First-principles data

rev-vdW-DF2 predicts that TaTiVSnS8 [P2/m] (remark: another spin order may be lower) has a magnetic moment per formula unit of 1.58 μB. r2SCAN+rVV10 gives AgPtSe2 [I4_1/amd] a magnetic moment per formula unit of 0.00 μB. WC gives CoCu3AgCd3 [P4mm] (remark: not the ground state) a magnetic moment per formula unit of 1.34 μB. HSE06 hybrid DFT gives NaY(CO3)2 [R-3] a magnetic moment per formula unit of 0.00 μB.